First-principles data

| compound | symmetry | functional | result |
|---|---|---|---|
| Ba4GeP4 | P-43n | HSE06 | theoretical minimum direct energy gap 1.68 eV; bandgap calculated with spin–orbit coupling (SOC) 1.65 eV |
| Rb3CaNp2O9 (rubidium calcium neptunium oxide) | P-3m1, no. 164 | HSE06 | theoretical minimum direct energy gap 2.35 eV |
| CoPuF6 (cobalt plutonium fluoride) | R-3, no. 148 | HSE06 | theoretical minimum direct energy gap 2.48 eV |
| V4SiSe4S4 | F-43m, no. 216 | HSE06 | theoretical minimum direct energy gap 1.48 eV |